First-principles data

formula & space group & functional & result \\
\hline
tetragonal Ni$_{2}$YbSi$_{2}$ & I4/mmm, No. 139 & PBEsol & unit cell volume (10 atoms) 144.1 Å³; volume per atom 14.41 Å³ \\
CaTi2SnO6 & Fm-3m & SevenNet-l3i5 (machine-learned potential) & volume of the conventional unit cell 481.0 Å³; number of formula units Z 4 \\
Ba2NiCoO6 & R-3m & r²SCAN & volume of the unit cell (hexagonal axes, 60 atoms) 755.4 Å³; volume per atom 12.59 Å³ \\
rhombohedral MnIn$_{3}$Mg$_{2}$S$_{8}$ & R$\bar{3}$m, No. 166 & r²SCAN & volume of the unit cell (hexagonal axes, 42 atoms) 912.3 Å³ \\
rhombohedral K$_{2}$Si$_{3}$O$_{7}$ & R$\bar{3}$m, No. 166 & r²SCAN & unit cell volume (hexagonal axes, 36 atoms) 428.8 Å³; volume per atom 11.91 Å³ \\
orthorhombic TaHfN$_{3}$ & Pnma, No. 62 & r²SCAN & conventional cell volume 209.4 Å³; number of formula units Z 4 \\
K$_{4}$ZnAsP & R3m & MACE-MPA-0 (machine-learned potential) & cell volume (hexagonal axes, Z = 3) 750.3 Å³ \\
LiNbO3-type zinc tin trioxide & - & vdW-DF & volume of the unit cell (hexagonal axes, Z = 6) 366.3 Å³ \\
orthorhombic Al$_{6}$VTa & Cmmm, No. 65 & PET-OMAD-S (machine-learned potential) & unit cell volume (Z = 6) 721.8 Å³ \\
Re2NiSn3 & Cmmm & HSE06 & volume of the unit cell 229.9 Å³; number of atoms in the cell 12 \\
Rb2HgSnSe4 & I-42m & r²SCAN+rVV10 & conventional cell volume (Z = 2) 480.0 Å³; volume per atom 30.00 Å³ \\
rhombohedral Ga$_{4}$CdAs$_{4}$S & R3m, No. 160 & PET-OMat-S (machine-learned potential) & unit-cell volume (hexagonal axes, 30 atoms) 727.6 Å³; volume per atom 24.25 Å³ \\
PtAu2NiSi4 & Pm & r²SCAN+rVV10 & unit cell volume (8 atoms) 128.8 Å³ \\
tetragonal Zn$_{4}$PdPt$_{5}$ & P4/mmm, No. 123 & r²SCAN & unit cell volume (10 atoms) 144.1 Å³ \\
cubic nickel diselenide & - & r²SCAN & unit cell volume 219.7 Å³; number of atoms in the cell 12; volume per atom 18.31 Å³ \\
tetragonal Al$_{5}$Co$_{4}$Mn & P4/mmm, No. 123 & PBEsol & unit-cell volume 114.9 Å³; number of atoms in the cell 10 \\
Ti2Ag3 & I4/mmm & r²SCAN & volume of the unit cell 171.8 Å³; number of formula units Z 2 \\
tetragonal Ni$_{2}$Pd$_{4}$Fe$_{8}$CuMn & I4/mmm, No. 139 & PBEsol & conventional cell volume 383.6 Å³; number of atoms in the cell 32; volume per atom 11.99 Å³ \\
monoclinic TiTa$_{2}$O$_{6}$ & Cm, No. 8 & PBEsol & unit cell volume 407.3 Å³; number of atoms in the cell 36 \\
tetragonal MoGeP & P4/nmm, No. 129 & N12 & cell volume (6 atoms) 86.34 Å³ \\
Fr6Te2SeS & P3 & r²SCAN & unit cell volume (10 atoms) 504.6 Å³ \\
LiTiIrSn & F-43m & PBEsol & conventional cell volume (16 atoms) 243.1 Å³ \\
monoclinic Th$_{3}$Y$_{2}$N$_{6}$ & C2/m, No. 12 & r²SCAN & volume of the unit cell 392.9 Å³; number of formula units Z 2; volume per atom 17.86 Å³ \\
2H-niobium(IV) sulfide & - & r²SCAN+rVV10 & conventional cell volume (Z = 2) 117.3 Å³; volume per atom 19.55 Å³ \\
triclinic HfMg$_{4}$N$_{4}$ & P$\bar{1}$, No. 2 & r²SCAN & volume of the unit cell (18 atoms) 228.1 Å³ \\
Sc7Mg2 & P-31m & r²SCAN & unit cell volume 222.2 Å³; number of formula units Z 1 \\
trigonal ThHOCl & P$\bar{3}$m1, No. 164 & HSE06+D3 & volume of the conventional unit cell (8 atoms) 133.0 Å³; volume per atom 16.63 Å³ \\
magnetite (triiron tetraoxide) & Fd$\bar{3}$m, No. 227 & BEEF-vdW & conventional cell volume (Z = 8) 603.7 Å³; volume per atom 10.78 Å³ \\
orthorhombic InYN$_{2}$ & Pmmm, No. 47 & SevenNet-l3i5 (machine-learned potential) & unit cell volume 168.0 Å³; number of formula units Z 3 \\
tetragonal AlFeSr$_{2}$O$_{6}$ & P4/mmm, No. 123 & r²SCAN & cell volume V (Z = 1) 109.1 Å³ \\
SnC2O6 & C2 & CHGNet 0.3.0 (machine-learned potential) & volume of the unit cell (Z = 2) 190.9 Å³; volume per atom 10.60 Å³ \\
tetragonal MnNaRb$_{2}$Cl$_{6}$ & I4/mmm, No. 139 & r²SCAN+U+rVV10 & cell volume (Z = 2) 518.6 Å³ \\